Computed values

| formula | symmetry | functional | aa component of the lattice thermal conductivity tensor at room temperature (phonon Boltzmann equation, DFT-HSE06) [W m⁻¹ K⁻¹] | HSE06-BTE κl ∥ b at room temperature [W m⁻¹ K⁻¹] | c-axis κl at room temperature obtained by solving the BTE at the HSE06 level [W m⁻¹ K⁻¹] | κ-weighted median phonon MFP (HSE06, BTE, 300 K) [nm] | isotopically pure mean κL at room temperature (HSE06, BTE) [W m⁻¹ K⁻¹] | HSE06-BTE ratio of four-phonon to total scattering for heat-conducting modes at room temperature [%] |
|---|---|---|---|---|---|---|---|---|
| Bi2Mg4O9 | P-3c1 | HSE06 hybrid DFT | 6.93 | 6.93 | 8.28 | 84.9 | 7.44 | 2.4 |
| rhombohedral Pr3TbO6 | R-3 | HSE06 hybrid DFT | 9.34 | 9.34 | 8.44 | 113.5 | 9.04 | 2.7 |
| trigonal DyTiSbO6 | P312 | HSE06 hybrid DFT | 7.66 | 7.66 | 6.33 | 45.1 | 7.25 | 4.9 |